Computed values

PuSb (space group Fm-3m) | BEEF-vdW | unit cell volume 254.0 Å³ | number of formula units Z 4